Crystal; Symmetry; System; Theory; Strain energy per atom [meV per atom]; Average in-plane stress (σ_xx + σ_yy)/2 (tensile > 0) [GPa]
rhombohedral K4CdCl6; R-3c, #167; -1.5% biaxial strain in the (0001) plane; r²SCAN; 2.027; -0.617